First-principles data

Q: What does HSE06+D3 give for TiAs2S6 (R3)?
A: The atomic volume is 24.4 Å3/atom.

Q: What does HSE06 give for a disordered solid solution of C0.933Sn0.067 (Fd-3m) (remark: Its mixing energy is beyond any such alloy's, so the calculation probably failed)?
A: The calculated band-gap energy (incl. SOC) is 3.23 eV.

Q: What does HSE06 give for C16 Zr2Ni (I4/mcm) (+2.25% uniaxial strain along [110]) (remark: without LO-TO splitting)?
A: The ω_max(Γ) is 208 cm⁻¹.

Q: What does r2SCAN+rVV10 give for Er5Sb3 (Pnma)?
A: The mean Er Bader volume is 19.5 Å³ and the mean Sb Bader volume is 38.3 Å³.

Task: estimate the HSE06 result for N on Se's site in AgCuGeSe3 (Cc) (site 4a at 0.37 0.07 0.63).
Answer: trap level Et − Ev (0/-1) 0.16 eV and trap depth Ec − Et (0/-1) 0.29 eV

Q: What does r2SCAN+rVV10 give for a-Ge21In10Sb29Se40 (remark: a learned potential made the glass; this method failed its lab check; its conductivities tend to be low)?
A: The Allen-Feldman thermal conductivity at room temperature is 0.177 W/mK and the thermal diffusivity κ/(ρc) at room temperature is 0.126 mm²/s.

Task: estimate the r2SCAN+rVV10 result for Gd2CoSiI2 (P3m1).
Answer: orbital-resolved DOS at EF for Gd 5d (eV⁻¹ per Gd atom) 0.23, orbital-resolved DOS at EF for Gd 4f (eV⁻¹ per Gd atom) 0.016, orbital-resolved DOS at EF for Co 3d (eV⁻¹ per Co atom) 0.82, orbital-resolved DOS at EF for Si 3p (eV⁻¹ per Si atom) 0.27 and orbital-resolved DOS at EF for I 5p (eV⁻¹ per I atom) 0.027

Task: estimate the r2SCAN result for BaGdO3 (Imma) (remark: has imaginary modes; without LO-TO splitting).
Answer: ω_max(Γ) 568 cm⁻¹

Task: estimate the r2SCAN result for MnAg2Zn4 (Cmmm).
Answer: atomic volume 15.3 Å3/atom

Q: What does HSE06 give for InVO4 (Pnc2)?
A: The calculated direct gap Eg^dir is 3.82 eV.

Q: What does PBEsol give for Ge at the Ga position (GeGa) in D03 Fe3Ga (1 in 8)?
A: The substitution energy E_sub is -0.20 eV.

Q: What does r2SCAN give for FeB-type MnB (at 600 K)?
A: The third-order force as a percentage of the second-order force for classical thermal displacements is 18, the percentage contribution of four-phonon processes to the scattering of heat-carrying phonons is 4 and the coherence contribution to lattice thermal conductivity in percent is 1.

Q: What does PBEsol, with HSE06's band energies give for spinel CdAl2O4?
A: The acoustic phonon contribution to electron resistivity (to the nearest 5%) is 0.00 %, the electron momentum relaxation time is 57 fs, the electron mobility along the highest-mobility axis (full matrix elements) is 280 cm²/(V s), the magnitude of the Seebeck coefficient at an electron concentration of 10¹⁸ cm⁻³ in that model is 310 μV/K, the electron density-of-states effective mass (HSE06) is 0.34 mₑ and the electron weighted mobility μw (mobility × DOS mass^(3/2)) is 57 cm²/(V s).

Q: What does WC give for ordered Sn0.5Ge0.5 (F-43m)?
A: The atomic volume is 28.5 Å3/atom.

Task: estimate the r2SCAN result for IrCuGa4 (I41/amd).
Answer: Drude plasma energy ħΩ_p 6.15 eV, Fermi-surface rms average of vF 8.23 ×10⁵ m/s, resistivity–mean free path product (ρλ) 11.1 ×10⁻¹⁶ Ω m², minimum plasma frequency 5.81 eV, maximum plasma energy ħω_p 6.32 eV and resistivity–mean free path product along the best axis 10.4 ×10⁻¹⁶ Ω m²

Task: estimate the r2SCAN+U+rVV10 result for CuUI6 (C2).
Answer: magnitude of the U spin magnetic moment with spin-orbit coupling 1.32 μ_B

Q: What does r2SCAN give for Ba2CaWO6 (I4/m)?
A: The hole effective mass in the ab plane is 3.4 mₑ and the mh* (∥ c) is 2.6 mₑ.

Q: What does LDA give for Li at the Ga position (LiGa) (site 1 of 5) in ZnIn4Ga5 (P1) (1 in 15) (remark: doubtful: it includes the strain energy of another functional's geometry)?
A: The substitution energy E_sub is -0.58 eV.

Task: estimate the HSE06 result for PaNH2 (Pmmn).
Answer: calculated direct gap Eg^dir 0.90 eV, calculated band-gap energy (incl. SOC) 0.84 eV and calculated minimum vertical band gap in the presence of SOC 0.96 eV

Task: estimate the HSE06 result for a (010) slab of olivine-type MgAl2S4 (a half-occupied layer of AlS2 termination above MgAlS2, from the bulk band edges).
Answer: conduction band minimum below the vacuum level 3.63 eV

Q: What does r2SCAN with spin–orbit coupling give for electrons in SrYCuSe3 (Cmcm)?
A: The Seebeck coefficient S at T = 600 K and doping concentration 1e+18 cm⁻³ is -540 μV/K, the Seebeck coefficient S at T = 600 K and doping concentration 1e+19 cm⁻³ is -343 μV/K, the Seebeck coefficient S at T = 600 K and doping concentration 1e+20 cm⁻³ is -160 μV/K and the Seebeck coefficient S at T = 600 K and doping concentration 1e+21 cm⁻³ is -48 μV/K.

Task: estimate the r2SCAN result for the (112) surface of YRh2B2C (I4/mmm) (ending in B over YRh2C).
Answer: average surface stress (fxx + fyy)/2 (positive in tension) 1.2 N/m

Task: estimate the r2SCAN result for Mg3Ga3Sn (P63/m).
Answer: principal component of the electric field gradient at the magnesium site 0.13 ×10²¹ V/m², asymmetry parameter η of the Mg EFG tensor 0.69, absolute value of the nuclear quadrupole coupling constant of magnesium 0.624 MHz, highest NQR transition frequency for Mg 0.174 MHz, principal component of the electric field gradient at the gallium site 1.76 ×10²¹ V/m² and asymmetry parameter η of the Ga EFG tensor 0.80

Q: What does r2SCAN+DMFT at 600 K give for Cu2MoO4 (Fddd)?
A: The DMFT magnetic-ion character of the band-edge states (lesser of the two edge values, 0 if there is no gap or a broad band defines it) is 0.00 %.

Q: What does r2SCAN+rVV10 give for Cs3RbNa2As2 (P3m1)?
A: The principal component of the electric field gradient at the rubidium site is 0.00 ×10²¹ V/m².

Task: estimate the r2SCAN+rVV10 result for CuC10O2N2H8S2 (P-1).
Answer: saturation magnetization 0.044 T

Q: What does MS0 give for a (010) slab of Rb2PdO2 (Immm) (6.1 Å film)?
A: The conduction band minimum below the vacuum level is 0.62 eV.

Q: What does r2SCAN give for a (131) slab of Pm3CO2 (C2/c)?
A: The work function Φ is 1.73 eV.

Task: estimate the r2SCAN result for YPd8In2 (C2/m).
Answer: ε″ (interband, 3 eV) 12 and ε″ (interband, 5 eV) 6.2

Q: What does r2SCAN give for Hf6MnIn2 (P-62m)?
A: The compression modulus is 105 GPa.

Task: estimate the r2SCAN result for Ba3Pt8Cu (R3m).
Answer: Pt–Cu nearest-neighbor distance 2.66 Å, first-neighbor distance r(Pt–Pt) 2.71 Å and Ba–Pt nearest-neighbor distance 3.11 Å

Task: estimate the r2SCAN+rVV10 with HSE06 band edges result for Ge vacancy in Sr2AlGeP (P21/m) (remark: further charges may be stable).
Answer: trap level Et − Ev (+2/+1) 0.27 eV, trap depth Ec − Et (+2/+1) 0.41 eV, trap level Et − Ev (+1/0) 0.51 eV and trap depth Ec − Et (+1/0) 0.18 eV